Simulation summary

With PBEsol with the coupling to phonons, we obtain for LaBeSi (P-6m2) an electronic specific heat coefficient γ of 14.04 mJ/(mol K²). With PBEsol with the coupling to phonons, we obtain for LiHf$_{2}$Re (Fm$\bar{3}$m) an electronic specific heat coefficient γ of 10.91 mJ/(mol K²).